First-principles data

optB88-vdW gives Cd3SSe2 (space group I-4m2) a unit cell volume of 340.9 Å³ and a number of formula units Z of 2.

EAM (force field) gives MoNi2 (space group P6/mmm) a unit cell volume of 39.42 Å³ and a number of atoms in the cell of 3.

optB88-vdW predicts that CdTiGa2 (space group P4/mmm) has a unit cell volume of 68.39 Å³, a number of atoms in the cell of 4 and a volume per atom of 17.10 Å³.

r2SCAN+rVV10 predicts that YCo3B2 (space group P6/mmm) has a unit cell volume (6 atoms) of 63.55 Å³.